With r2SCAN+rVV10, we obtain for AlFeSb₆ in C2/m, #12 a ΔE_hull of 116 meV atom⁻¹, an energy of cohesion of 3.14 eV atom⁻¹, a DOS at E_F of 0.33 per eV per atom, a bare electronic specific heat coefficient γ of 6.32 mJ/(mol K²), a mass per unit volume of 6.49 g/cc and a formation energy with SOC of 0.046 eV atom⁻¹.
With r²SCAN, we obtain for Y4Ni2In5 in P2/m a ΔE_hull of 55 meV atom⁻¹, an energy of cohesion of 3.98 eV atom⁻¹, a DOS at E_F of 0.60 per eV per atom, a bare electronic specific heat coefficient γ of 15.5 mJ/(mol K²) and a mass per unit volume of 6.77 g/cc.
Calculations on B₄NiTi in P6/mmm, #191 with r²SCAN yield a ΔE_hull of 107 meV atom⁻¹, an energy of cohesion of 6.22 eV atom⁻¹, a DOS at E_F of 0.05 per eV per atom, a bare electronic specific heat coefficient γ of 0.72 mJ/(mol K²) and a mass per unit volume of 5.22 g/cc.
Calculations on LaYbS3 in Cmcm with r²SCAN yield a ΔE_hull of 52 meV atom⁻¹, an energy of cohesion of 5.26 eV atom⁻¹, a DOS at E_F of 0.16 per eV per atom, a bare electronic specific heat coefficient γ of 1.85 mJ/(mol K²), a mass per unit volume of 5.66 g/cc and a formation energy with SOC of -2.314 eV atom⁻¹. In the lab, LaYbS3 (α, YScS3 type, Pna21) shows a density of 5.57 g/cm³ (single crystal, X-ray).
With r²SCAN, we obtain for ordered CaRuGe₀.₅Si₀.₅ in P4mm, #99 a ΔE_hull of 0.0 meV atom⁻¹, an energy of cohesion of 4.88 eV atom⁻¹, a DOS at E_F of 0.33 per eV per atom, a bare electronic specific heat coefficient γ of 2.31 mJ/(mol K²) and a mass per unit volume of 5.22 g/cc.
With r2SCAN+rVV10, we obtain for RbAgHgBr5 in C2/c a ΔE_hull of 67 meV atom⁻¹, an energy of cohesion of 2.31 eV atom⁻¹, a DOS at E_F of 0.24 per eV per atom, a bare electronic specific heat coefficient γ of 4.56 mJ/(mol K²), a mass per unit volume of 4.99 g/cc and a formation energy with SOC of -0.789 eV atom⁻¹.
Calculations on ordered ZrTe₁.₅Se₀.₅ in P-3m1, #164 with r2SCAN+rVV10 yield a ΔE_hull of 10 meV atom⁻¹, an energy of cohesion of 4.87 eV atom⁻¹, a DOS at E_F of 0.12 per eV per atom, a bare electronic specific heat coefficient γ of 0.84 mJ/(mol K²), a mass per unit volume of 5.97 g/cc and a formation energy with SOC of -1.173 eV atom⁻¹.
Calculations on CTi₂Zn in R-3m, #166 with r²SCAN yield a ΔE_hull of 35 meV atom⁻¹, an energy of cohesion of 5.26 eV atom⁻¹, a DOS at E_F of 0.54 per eV per atom, a bare electronic specific heat coefficient γ of 5.12 mJ/(mol K²) and a mass per unit volume of 5.31 g/cc.